Co3Cu3O16Te2 [P1] / r²SCAN+U / cell volume V: 513.6 Å³ / number of atoms in the cell: 48
AuCoOSr2 [P4/mmm] / DFT (PBEsol) / conventional cell volume: 98.91 Å³ / number of atoms in the cell: 5
Hg2SeTe [P3m1] / DFT-LDA / unit cell volume: 123.6 Å³ / number of formula units Z: 1 / volume per atom: 30.89 Å³
AlO5SSbZn2 [P1] / MACE-MPA-0+D3(BJ) (machine-learned potential) / unit cell volume: 119.3 Å³ / number of formula units Z: 1 / volume per atom: 11.93 Å³